First-principles data

r2SCAN gives ZrTcO4 (P-421m) a maximum altermagnetic spin splitting of 0.43 eV, a mean altermagnetic spin-splitting energy ⟨ΔE⟩ of 0.100 eV and an energy by which the lowest altermagnetic ordering is favored over its best non-AM competitor of 0.8 meV per magnetic atom.
r2SCAN+U gives NiO (nickel(II) oxide) (P63/mmc) a maximum altermagnetic spin splitting of 0.15 eV, a mean altermagnetic spin-splitting energy ⟨ΔE⟩ of 0.020 eV and an energy by which the lowest altermagnetic ordering is favored over its best non-AM competitor of 11.2 meV per magnetic atom.
r2SCAN predicts that SrLaCrRuO6 (P21) has a maximum altermagnetic spin splitting of 0.09 eV, a mean altermagnetic spin-splitting energy ⟨ΔE⟩ of 0.015 eV and an energy by which the lowest altermagnetic ordering is favored over its best non-AM competitor of 25.9 meV per magnetic atom.